Computed values

orthorhombic barium yttrium indium telluride (Ba2YInTe5) (Cmc2_1) by r2SCAN and r2SCAN+rVV10 (remark: signs depend on the cell's orientation) => r13 4.79 pm/V, r51 4.70 pm/V, r23 -1.91 pm/V, r42 -1.88 pm/V, r33 -0.20 pm/V
cubic Ag3(SO4)F (P-43m) by r2SCAN (remark: signs depend on the cell's orientation) => r41 -0.41 pm/V
Zn2SnS4 (I-42m) by r2SCAN (remark: signs depend on the cell's orientation) => r63 3.69 pm/V, r41 3.33 pm/V
LiGaSi (F-43m) by r2SCAN (remark: signs depend on the cell's orientation) => r41 -0.25 pm/V
trigonal Pb3Zn3WO6(PO4)2 (P321) by r2SCAN (remark: signs depend on the cell's orientation) => r11 6.19 pm/V, r41 0.38 pm/V
triclinic CaAs2S4 (P1) by r2SCAN and r2SCAN+rVV10 (remark: signs depend on the cell's orientation) => r51 -4.65 pm/V, r53 -4.29 pm/V, r12 -2.82 pm/V, r32 2.16 pm/V, r21 -1.68 pm/V, r42 1.11 pm/V
SeS2 (C2) by r2SCAN and r2SCAN+rVV10 (remark: signs depend on the cell's orientation) => r22 -0.93 pm/V, r61 -0.48 pm/V
rhombohedral Ga4B6O15 (R3) by r2SCAN (remark: signs depend on the cell's orientation) => r33 -0.87 pm/V, r13 0.77 pm/V, r51 0.75 pm/V, r22 -0.31 pm/V, r11 0.18 pm/V, r41 0.01 pm/V
monoclinic Ca4DyO(BO3)3 (Cm) by r2SCAN (remark: signs depend on the cell's orientation) => r62 -1.44 pm/V, r33 1.04 pm/V, r21 -1.02 pm/V, r42 -1.02 pm/V, r31 0.99 pm/V, r11 0.93 pm/V
HfZr3O8 (P1) by r2SCAN (remark: signs depend on the cell's orientation) => r11 -0.26 pm/V, r13 0.20 pm/V, r63 -0.15 pm/V, r62 0.14 pm/V, r21 -0.13 pm/V, r51 0.13 pm/V
monoclinic Na2MgGeO4 (Pc) by r2SCAN (remark: signs depend on the cell's orientation) => r42 -0.26 pm/V, r23 -0.26 pm/V, r13 0.21 pm/V, r33 0.11 pm/V
monoclinic GeAsP (C2) by r2SCAN and r2SCAN+rVV10 (remark: signs depend on the cell's orientation) => r32 -1.49 pm/V, r43 -1.45 pm/V, r61 1.45 pm/V, r52 -1.34 pm/V, r12 1.30 pm/V, r63 -1.24 pm/V